First-principles data

Ba2CuUO6 (I4/m) by r²SCAN shifted to the HSE06 gap => RI at 589 nm (polarization ⊥ c) 2.23, n (E ∥ c, λ = 589 nm) 2.11